Computed values

NbSe₂ (niobium(IV) selenide) (P6₃/mmc, No. 194) by r²SCAN+rVV10 => density of states within about 0.4 eV of the Fermi level 0.605 states/eV per atom
AlCr₂Ti₂C₃ (P6₃/mmc, No. 194), Mn(Cr), 25% Mn substitution by HISS => density of states within about 0.4 eV of the Fermi level 0.171 states/eV per atom, spin polarisation near the Fermi level 6.25 %, net spin moment of the cell 10.24 μB, largest spin moment on one atom 3.075 μB
Ni8CuRhAl10 (I4/mmm), +4.5% biaxial strain in the (001) plane, other dimensions held by DFT (PBEsol) => density of states within about 0.4 eV of the Fermi level 0.456 states/eV per atom, energy relative to the unstrained cell 49.30 meV/atom, mean in-plane stress, positive in tension 13.16 GPa
Fe6Co5Pd (P-3m1), Ir substituting for Co (site 3 of 3), 1 in 15 by DFT (r2SCAN) => density of states within about 0.4 eV of the Fermi level 0.609 states/eV per atom, spin polarisation near the Fermi level -55.35 %, net spin moment of the cell 82.76 μB, largest spin moment on one atom 3.163 μB
Zn₂CuPd₆ (Fmmm, No. 69) by DFT (PBEsol) => density of states within about 0.4 eV of the Fermi level 0.645 states/eV per atom
rutile iridium(IV) oxide by DFT (LDA) => density of states within about 0.4 eV of the Fermi level 0.468 states/eV per atom
D03 GaFe₃ by v2-sregTM (remark: doubtful: the average over energy may be far from the value at the Fermi level itself, and can even change the other way) => density of states within about 0.4 eV of the Fermi level 0.904 states/eV per atom, spin polarisation near the Fermi level -40.04 %
Au₆PdHf (C2/m, No. 12), C2/m ordered phase, 50% dissimilar pairs by DFT (PBEsol) => density of states within about 0.4 eV of the Fermi level 0.425 states/eV per atom
Fe₃H₄O₂F₈ (C2/m, No. 12), Vac(O)×, cell size N_atoms = 34 by DFT (r2SCAN) (remark: not the ground state) => density of states within about 0.4 eV of the Fermi level 0.234 states/eV per atom, spin polarisation near the Fermi level -100 %, net spin moment of the cell 28 μB, largest spin moment on one atom 4.082 μB
Ag₆Pt₇ (R3̄m, No. 166), Ag(Pt)× (6-fold site), cell size N_atoms = 52 by r²SCAN+SOC => density of states within about 0.4 eV of the Fermi level 0.513 states/eV per atom
AuNi₄Tm (F4̄3m, No. 216), Ag(Au), 1 out of 4 by DFT (PBEsol) (remark: doubtful: the cells may be in different spin or electronic states, so their differences needn't come from the stated change) => density of states within about 0.4 eV of the Fermi level 2.062 states/eV per atom, spin polarisation near the Fermi level -56.09 %, net spin moment of the cell 10.05 μB, largest spin moment on one atom 1.582 μB
SrNi6P2 (P4/mmm) by DFT (r2SCAN) => density of states within about 0.4 eV of the Fermi level 0.974 states/eV per atom, spin polarisation near the Fermi level -28.59 %, largest spin moment on one atom 0.782 μB
BiSc₇Te₂Se₂ (P1, No. 1), dopants far apart by optB86b-vdW => density of states within about 0.4 eV of the Fermi level 0.903 states/eV per atom
Sn₄Mg₂Sr (P1̄, No. 2), Ga(Sn) (site 4 of 4), 1 out of 16 by AM05 => density of states within about 0.4 eV of the Fermi level 0.398 states/eV per atom
Hf₅Ge₃ (P6₃/mcm, No. 193) by BEEF-vdW => density of states within about 0.4 eV of the Fermi level 0.510 states/eV per atom
SnGeSi₇C₃ (Cm, No. 8) by DFT (r2SCAN) => density of states within about 0.4 eV of the Fermi level 0.160 states/eV per atom